formula & symmetry & theory & result \\
\hline
GeSi$_5$C$_5$Sn & No. 6 & PET-MAD-S 1.6 (machine-learned potential) & volume of the conventional unit cell 150.3 Å³; number of atoms in the cell 12 \\
HgCd2O2(OH)Cl & C2/m & r2SCAN+rVV10 & cell volume 491.8 Å³; number of formula units Z 4; volume per atom 15.37 Å³ \\
AlBAs2 & R3m & HSE06 & conventional cell volume (hexagonal axes) 217.6 Å³; number of formula units Z 3 \\
Cs$_2$Mg$_3$ScF$_{12}$ & No. 166 & r2SCAN & volume of the unit cell (hexagonal axes, 54 atoms) 856.4 Å³ \\